compound, symmetry, functional, result
CsLiMnI4, P21/m, r2SCAN+U+rVV10, Vzz(Cs) 1.61 ×10²¹ V/m²; quadrupole asymmetry parameter for cesium 0.97; magnitude of e²qQ/h at the Cs site 0.133 MHz; max. NQR freq. (Cs) 0.026 MHz; Vzz(Li) 0.019 ×10²¹ V/m²; quadrupole asymmetry parameter for lithium 0.59
La2Pt3AuGa4, P-4m2, r2SCAN, Vzz(La) 5.52 ×10²¹ V/m²; quadrupole asymmetry parameter for lanthanum 0.18; magnitude of e²qQ/h at the La site 27.5 MHz; max. NQR freq. (La) 5.88 MHz
P4O7Se, P-1, r2SCAN+rVV10, Vzz(Se) 47.4 ×10²¹ V/m²; quadrupole asymmetry parameter for selenium 0.09
Y2RhIr3Ge4, P-4m2, r2SCAN, Vzz(Y) 3.31 ×10²¹ V/m²; quadrupole asymmetry parameter for yttrium 0.18; quadrupole asymmetry parameter for rhodium 0.00
SrAcON, P4/mmm, r2SCAN, Vzz(Sr) -8.81 ×10²¹ V/m²; quadrupole asymmetry parameter for strontium 0.00; magnitude of e²qQ/h at the Sr site 65.0 MHz; max. NQR freq. (Sr) 10.8 MHz; Vzz(Ac) 23.6 ×10²¹ V/m²; quadrupole asymmetry parameter for actinium 0.00
C6H18F4GeP2, P21/c, r2SCAN+rVV10, Vzz(Ge) -9.35 ×10²¹ V/m²; quadrupole asymmetry parameter for germanium 0.14; magnitude of e²qQ/h at the Ge site 44.3 MHz; max. NQR freq. (Ge) 7.37 MHz; Vzz(P) -5.73 ×10²¹ V/m²; quadrupole asymmetry parameter for phosphorus 0.14
BaPb2GeCl8, P2/m, r2SCAN+rVV10, Vzz(Ba) 2.19 ×10²¹ V/m²; quadrupole asymmetry parameter for barium 0.86; magnitude of e²qQ/h at the Ba site 12.5 MHz; max. NQR freq. (Ba) 6.99 MHz; Vzz(Pb) 7.35 ×10²¹ V/m²; quadrupole asymmetry parameter for lead 0.76
Li2Ba2USe5, C2/m, r2SCAN+rVV10, Vzz(Li) 0.085 ×10²¹ V/m²; quadrupole asymmetry parameter for lithium 0.65; magnitude of e²qQ/h at the Li site 0.082 MHz; max. NQR freq. (Li) 0.044 MHz; Vzz(Ba) 6.82 ×10²¹ V/m²; quadrupole asymmetry parameter for barium 0.34